Calculated properties

MS-PBEl predicts that orthorhombic ordered ZnGa0.5In0.5 (Pmma, #51) (using the Zn2GaAl cell parameters) has a density of states within about 0.2 eV of the Fermi level of 0.282 states/eV per atom. DFT (LDA) predicts that orthorhombic W4Ir2PtAg (Pmm2, #25) has a density of states within about 0.2 eV of the Fermi level of 0.540 states/eV per atom. hybrid DFT (HSE06) gives the (1 1 0) facet of cubic Hf2MnRh (Fm-3m, #225) (11.2 Å thick layer) a density of states within about 0.2 eV of the Fermi level of 0.304 states/eV per atom, a spin polarisation near the Fermi level of -7.50 % and a largest spin moment on one atom of 3.960 μB. hybrid DFT (HSE06) predicts that trigonal Ta2VSiC4 (P3m1, #156) has a density of states within about 0.2 eV of the Fermi level of 0.373 states/eV per atom. DFT (r2SCAN) predicts that tetragonal Lu2RhNi (P4/mmm, #123) (remark: doubtful) has a density of states within about 0.2 eV of the Fermi level of 0.453 states/eV per atom. HISS gives ScInZr2O4 (Cmmm) a density of states within about 0.2 eV of the Fermi level of 0.285 states/eV per atom. DFT-PBEsol predicts that tetragonal Mg3Au2Ag (P4/mmm, #123) (using the Mg3Ir2Ag cell parameters) has a density of states within about 0.2 eV of the Fermi level of 0.250 states/eV per atom, a Drude plasma energy (mean over directions) of 8.318 eV, a Drude plasma energy (in the basal plane) of 8.508 eV, a Drude plasma energy (along c) of 7.922 eV, a resistivity times mean free path, ρλ (mean over directions) of 9.310 10⁻¹⁶ Ω m² and a resistivity times mean free path, ρλ (in the basal plane) of 8.909 10⁻¹⁶ Ω m². DFT-PBEsol predicts that tetragonal TaCuZn2 (P4mm, #99) has a density of states within about 0.2 eV of the Fermi level of 0.398 states/eV per atom, a mean Fermi velocity of 6.470 10⁵ m/s, a shear modulus (Hill average) of 64.85 GPa, a Young's modulus (Hill average) of 169.4 GPa, an elastic constant C11 of 229.1 GPa and an elastic constant C12 of 105.7 GPa. mBEEF gives orthorhombic ZrInSn (Cmcm, #63) a density of states within about 0.2 eV of the Fermi level of 0.483 states/eV per atom. DFT-PBEsol predicts that the (1 0 1) facet of tetragonal AgCuGa4 (P4/mmm, #123) (3.4 Å thick layer) (remark: doubtful) has a density of states within about 0.2 eV of the Fermi level of 0.446 states/eV per atom. mBEEF gives orthorhombic Mn2B2Sn (Cmmm, #65) a density of states within about 0.2 eV of the Fermi level of 0.715 states/eV per atom, a spin polarisation near the Fermi level of -47.62 % and a largest spin moment on one atom of 2.276 μB. DFT (r2SCAN) predicts that tetragonal RuPt2Ni2Ga5 (P4mm, #99) (external pressure of 4 GPa) has a density of states within about 0.2 eV of the Fermi level of 0.368 states/eV per atom. DFT (LDA) gives hexagonal Ca3ZnAl3Cd2 (P-62m, #189) a density of states within about 0.2 eV of the Fermi level of 0.412 states/eV per atom. DFT (LDA) gives tetragonal Ti4GaGe (P4/mmm, #123) (using the V4GaGe cell parameters) a density of states within about 0.2 eV of the Fermi level of 0.787 states/eV per atom. MS1 gives MnNi6Al (P4/mmm) (on the lattice of MnNi6In) a density of states within about 0.2 eV of the Fermi level of 0.416 states/eV per atom, a spin polarisation near the Fermi level of -4.62 % and a largest spin moment on one atom of 3.750 μB. DFT-PBEsol predicts that the (001) surface of Sc2SbSe (Pmmn) (6.9 Å film) has a density of states within about 0.2 eV of the Fermi level of 0.555 states/eV per atom.